Task: estimate the PBEsol result for orthorhombic MgHg3STe3 (Amm2).
Answer: unit cell volume 509.7 Å³ and number of formula units Z 2

Q: What does r2SCAN give for Ni5Zn2AlB2 (P4/mbm)?
A: The unit cell volume (Z = 2) is 208.4 Å³ and the volume per atom is 10.42 Å³.